Compound  Symmetry  Case  Method  Calculated smallest direct gap [eV]  Median energy of the optical transitions [eV]  observed
WO₃  P6₃22  on the lattice of TeO3  HSE06  2.941  5.649  unstrained WO3 (P21/c): smallest direct gap 3.5 eV (direct optical gap, photoelectrochemical)